Calculated properties

formula  space group  method  result
KSnSb  P63mc  HSE06  electronic part of the relative permittivity (εel) 9.75; index of refraction 3.12; optical birefringence 0.815; below-gap reflectance 0.265; electronic polarizability 19.2 Å³ per formula unit
CrBr2F2  Cmmm, No. 65  r²SCAN+U+rVV10 shifted to the HSE06 gap  electronic part of the relative permittivity (εel) 26.0; static electronic birefringence 6.709; Δn at 589 nm 1.829; energy at which direct absorption first reaches 1 per micrometre 1.07 eV; calculated absorption threshold measured from the band-gap energy 0.05 eV
CuAlCr4Se8  F-43m, No. 216  HSE06  electronic part of the relative permittivity (εel) 9.30; index of refraction 3.05; optical birefringence 0.000; below-gap reflectance 0.256; electronic polarizability 50.6 Å³ per formula unit
KLi6IrO6  R-3m, No. 166  r²SCAN and HSE06  electronic part of the relative permittivity (εel) 3.73; ionic contribution to the dielectric constant 6.11; index of refraction 1.93; optical birefringence 0.029; below-gap reflectance 0.101; electronic polarizability 15.5 Å³ per formula unit
CaGe2O5  Pbam  r2SCAN  electronic part of the relative permittivity (εel) 3.65; ionic contribution to the dielectric constant 6.45; index of refraction 1.91; optical birefringence 0.100; below-gap reflectance 0.098; electronic polarizability 9.71 Å³ per formula unit
colquiriite-type LiCaCrF6  -  r²SCAN+U and HSE06  electronic part of the relative permittivity (εel) 2.16; ionic contribution to the dielectric constant 3.95; index of refraction 1.47; optical birefringence 0.010; below-gap reflectance 0.036; electronic polarizability 7.29 Å³ per formula unit
MnTi2S6  P-3m1  HSE06  electronic part of the relative permittivity (εel) 13.1; index of refraction 3.61; optical birefringence 1.456; below-gap reflectance 0.321; electronic polarizability 32.5 Å³ per formula unit
Bi3(TeO6)(BO3)  P6_3, No. 173  r2SCAN  electronic part of the relative permittivity (εel) 4.75; ionic contribution to the dielectric constant 21.9; index of refraction 2.18; optical birefringence 0.002; below-gap reflectance 0.138; electronic polarizability 26.1 Å³ per formula unit
Hg(ClO3)(OH)  Pbcm, No. 57  r²SCAN and r²SCAN+rVV10  electronic part of the relative permittivity (εel) 3.10; ionic contribution to the dielectric constant 4.53; index of refraction 1.76; optical birefringence 0.194; below-gap reflectance 0.076; electronic polarizability 9.22 Å³ per formula unit
potassium tetrafluoroberyllate (K2BeF4)  Pnma, No. 62  HSE06  electronic part of the relative permittivity (εel) 1.89; index of refraction 1.37; optical birefringence 0.006; below-gap reflectance 0.025; electronic polarizability 5.47 Å³ per formula unit
CrGeNbO6  P4_2nm, No. 102  r²SCAN+U and HSE06  electronic part of the relative permittivity (εel) 4.95; ionic contribution to the dielectric constant 16.3; index of refraction 2.22; optical birefringence 0.152; below-gap reflectance 0.144; electronic polarizability 12.6 Å³ per formula unit
CdZn3S4  P-43m  HSE06  electronic part of the relative permittivity (εel) 5.17; index of refraction 2.27; optical birefringence 0.000; below-gap reflectance 0.151; electronic polarizability 23.2 Å³ per formula unit